DFT results

Within HSE06 hybrid DFT, C on O's site next to Ti on In's site in bixbyite In2O3 (Ia-3) (remark: C_O–Ti_In(+7) has rearranged away from the named sites; the host may rearrange around C_O–Ti_In(+7); C_O–Ti_In(+7) may not be converged) is found to have a magnetic moment (q = +7) of 0 μB.